Calculated properties

With derived from AMSET without the carriers' screening of phonons (r2SCAN's bands fitted to HSE06's, with spin-orbit coupling), and from the phonons' Boltzmann equation (r2SCAN), we obtain for AgGa2AsSe2 in I-4m2, #119 a maximum n-type thermoelectric figure of merit at 300 K using the computed κ_L of 0.075.